| Crystal | Symmetry | Functional | Remark | Result |
|---|---|---|---|---|
| rhombohedral Ti₂AlC | R-3m | DFT (PBEsol) | - | unit cell volume (hexagonal axes, Z = 3) 164.3 Å³; volume per atom 13.69 Å³ |
| cubic Sr₂ZrSnO₆ | Fm-3m | DFT (PBE) | - | unit cell volume (Z = 4) 573.0 Å³ |
| orthorhombic MgCd₃In₂Bi₂ | Fmmm | r2SCAN meta-GGA | - | unit cell volume 832.0 Å³; number of formula units Z 4 |
| Sr2Al2O5 | P4/mmm | rigid-ion Morse (force field) | - | unit cell volume (Z = 1) 108.8 Å³; volume per atom 12.09 Å³ |
| zinc-blende GaSb | F-43m | PET-MAD-S 1.6 (machine-learned potential) | - | unit cell volume 231.3 Å³; number of atoms in the cell 8 |
| orthorhombic TbCoGe | Pnma | r2SCAN meta-GGA | - | unit cell volume 213.7 Å³; number of formula units Z 4 |
| GaAlSe2 | P-6m2 | r2SCAN+D3(BJ) | - | unit cell volume (8 atoms) 197.4 Å³ |
| AgSn2 | Fm-3m | HSE06 hybrid DFT | - | unit cell volume (Z = 4) 307.0 Å³ |
| rhombohedral B₂NSb | R3m | DFT (PBE) | - | unit cell volume (hexagonal axes) 146.1 Å³; number of formula units Z 3 |
| orthorhombic CaNiGa₂ | Cmcm | DFT (PBE) | - | unit cell volume 294.4 Å³; number of formula units Z 4 |
| monoclinic Sr₂Mg₃Zn₂ | C2/m | r2SCAN meta-GGA | - | unit cell volume (Z = 2) 380.4 Å³ |
| CrB-type vanadium monoboride | - | r2SCAN meta-GGA | - | unit cell volume (Z = 4) 71.76 Å³; volume per atom 8.970 Å³ |
| SrTiO3 | R-3 | DFT (PBEsol) | - | unit cell volume (hexagonal axes, Z = 6) 389.9 Å³ |
| YScAlN3 | P3m1 | DFT (PBEsol) | - | unit cell volume (Z = 1) 67.48 Å³ |
| rhombohedral Cu₃VS₃Se | R3m | PET-MAD-S 1.6 (machine-learned potential) | - | unit cell volume (hexagonal axes) 485.8 Å³; number of formula units Z 3 |
| RuPtCuAl3 | Cmmm | DFT (PBEsol) | - | unit cell volume (48 atoms) 646.7 Å³; volume per atom 13.47 Å³ |
| trigonal Al₂AsBi | P3m1 | DFT-LDA | - | unit cell volume (8 atoms) 213.0 Å³; volume per atom 26.62 Å³ |
| Na2CaBr4 | Cmmm | DFT (PBE) | - | unit cell volume 448.1 Å³; number of formula units Z 2 |
| monoclinic In₃Al₃GaSbAs₆ | Cm | SevenNet-l3i5 (machine-learned potential) | - | unit cell volume 754.4 Å³; number of atoms in the cell 28 |
| trigonal Pr₂Fe₁₂P₇ | P3 | r2SCAN meta-GGA | - | unit cell volume 281.0 Å³; number of formula units Z 1 |
| tetragonal MgY₂ScO | P4/mmm | HISS | doubtful: it relaxed to a cell whose proportions differ from the given one's by over 8% | unit cell volume (Z = 1) 108.4 Å³ |
| triclinic Ca₃As₂O₆ | P-1 | r2SCAN meta-GGA | - | unit cell volume 676.3 Å³; number of formula units Z 4; volume per atom 15.37 Å³ |
| InAsSSe3 | P1 | AM05 | - | unit cell volume 173.0 Å³; number of formula units Z 1 |
| orthorhombic NaCuPaS₃ | Cmcm | r2SCAN meta-GGA | - | unit cell volume (24 atoms) 530.4 Å³ |